Ruddlesden–Popper Ba3Zr2O7, F-on-O substitution (F_O), site 4e, (x, y, z) = (0, 0, 0.31), μ limit with the lowest defect E_form / r2SCAN with HSE06 band edges (remark: further charges may be stable) / defect formation energy at the valence band maximum (q = +1) -3.64 eV / defect formation energy at the valence band maximum (q = 0) 1.04 eV
Ba2LaNbO6 (#12), H in an interstitial position (H_i), in the growth limit that most favours this defect / r2SCAN with HSE06 band edges / defect formation energy at the valence band maximum (q = +1) -1.84 eV / defect formation energy at the valence band maximum (q = -1) 5.70 eV
AgPS (#62), As-on-S substitution (As_S), in the growth limit that most favours this defect / r2SCAN with HSE06 band edges / defect formation energy at the valence band maximum (q = +1) 0.69 eV / defect formation energy at the valence band maximum (q = 0) 0.80 eV / defect formation energy at the valence band maximum (q = -1) 1.54 eV
CaGa2Se4 (I422), interstitial Se, in the growth that favours it most / r2SCAN+rVV10 with HSE06 band edges / defect formation energy at the valence band maximum (q = +2) -1.52 eV / defect formation energy at the valence band maximum (q = +1) -0.22 eV / defect formation energy at the valence band maximum (q = 0) 1.73 eV / defect formation energy at the valence band maximum (q = -1) 3.78 eV / defect formation energy at the valence band maximum (q = -2) 6.26 eV